Simulation summary

BeCuCoSi in F-43m by r²SCAN => unit-cell volume 161.4 Å³, number of formula units Z 4
PbZr in Cmcm by r²SCAN+SOC => unit cell volume (Z = 4) 197.6 Å³
ScSiSe in P4/nmm by r²SCAN => volume of the unit cell (Z = 2) 113.0 Å³
Al4Ni3Pt in Pm by GGA-PBEsol => cell volume V (Z = 1) 101.5 Å³, volume per atom 12.69 Å³
TiZnCl6 in Fm-3m by vdW-DF => unit cell volume 953.6 Å³, number of formula units Z 4
Au3LaSr in Cmcm by r²SCAN => volume of the conventional unit cell 537.6 Å³, number of formula units Z 4
Al2Pt2Lu in P4/nmm by r²SCAN => conventional cell volume 177.4 Å³, number of atoms in the cell 10
Ba3Mn4Zn4As4Te5 in P42/mmc by r²SCAN+rVV10 => unit cell volume (Z = 2) 1055 Å³
Ta2Mg2SrO8 in R3m by r²SCAN-L => unit cell volume (hexagonal axes, Z = 3) 543.6 Å³
ZrSi in Cmmm by PET-OMat-S (machine-learned potential) => cell volume V 72.78 Å³, number of formula units Z 2
PbSiC2 in R3m by PET-MAD-S 1.6+D3(BJ) (machine-learned potential) => unit-cell volume (hexagonal axes, Z = 3) 168.3 Å³, volume per atom 14.03 Å³
MnAu4 in C2/m by HSE (remark: not the ground state) => unit cell volume 173.4 Å³, number of atoms in the cell 10
ordered Hf0.8Ti0.2C in C2/m by PET-MAD-S 1.6 (machine-learned potential) => cell volume 241.5 Å³, number of atoms in the cell 20
V2Mn4Ga3 in P-3m1 by r²SCAN => unit cell volume 126.6 Å³, number of formula units Z 1, volume per atom 14.07 Å³
Al3Rh2Ru in P4/mmm by PET-OMAD-S (machine-learned potential) => volume of the conventional unit cell 78.59 Å³, number of formula units Z 1
AlCsH2 in Cmcm by GGA-PBEsol => unit cell volume (16 atoms) 366.3 Å³, volume per atom 22.89 Å³